First-principles data

* Mn2Co21B6 (Fm-3m): r2SCAN meta-GGA F_vib including zero-point energy at 50 K 49 meV/atom, F_vib including zero-point energy at 100 K 48 meV/atom, F_vib including zero-point energy at 200 K 36 meV/atom, F_vib including zero-point energy at 298 K 16 meV/atom, F_vib including zero-point energy at 600 K -86 meV/atom, F_vib including zero-point energy at 1000 K -279 meV/atom
* Mg3Pd4Cd2 (P-3m1, No. 164), same cell size and shape as Mg3Pd4In2: vdW-DF-cx density of electronic states g(E) within roughly 0.2 eV on either side of the Fermi level 0.355 states/eV per atom